Q: What does r2SCAN meta-GGA give for cubic barium zirconium oxide in Pm-3m, cubic?
A: The volume of the unit cell (5 atoms) is 74.40 Å³.

Task: estimate the HSE03+SOC result for Ga2Al2N3Sb in Cm, monoclinic.
Answer: volume of the unit cell 245.1 Å³, number of formula units Z 2 and volume per atom 15.32 Å³